According to r²SCAN, rhombohedral AgNa₃Np₃S₈ (R-3m, no. 166) has an in-plane electron effective mass m*ab of 11 m_0 and an electron effective mass along c of 33 m_0.

At the r²SCAN level, a neutral O interstitial defect (Oᵢ) in hexagonal Bi₃Ga₃Sc₁₀ (P-62m, no. 189) (32-atom cell, chemical potentials of the pure elements) shows a ΔEf of -5.96 eV.